First-principles data

- iron nickel silicide FeNiSi2 (No. 4): MACE-MPA-0 (machine-learned potential) cell volume V (Z = 2) 85.77 Å³, volume per atom 10.72 Å³